DFT results

Sc4SeS3 in R-3m by r2SCAN+rVV10 -> conventional cell volume (hexagonal axes) 436.3 Å³, number of formula units Z 3, volume per atom 18.18 Å³
In4Ca2SrO9 in #155 by MACE-MPA-0+D3(BJ) (machine-learned potential) -> conventional cell volume (hexagonal axes) 686.3 Å³, number of formula units Z 3
In2Hg3Te5Br2 in #38 by r2SCAN+rVV10 -> conventional cell volume 829.4 Å³, number of atoms in the cell 24, volume per atom 34.56 Å³
Pd4Co in #87 by DFT-r2SCAN -> conventional cell volume 144.4 Å³, number of atoms in the cell 10, volume per atom 14.44 Å³
monoclinic ZrLi2O3 by MACE-MPA-0 (a learned potential that was trained on PBE), at its own relaxed structure and not DFT's -> conventional cell volume 251.5 Å³, number of atoms in the cell 24
MgAg3 in Pmmm by DFT-r2SCAN -> conventional cell volume 70.42 Å³, number of formula units Z 1
GaAlIn2As2Sb2 in #6 by B3LYP -> conventional cell volume (8 atoms) 239.6 Å³
MgCu2-type Co2Gd by DFT-r2SCAN -> conventional cell volume (Z = 8) 375.4 Å³, volume per atom 15.64 Å³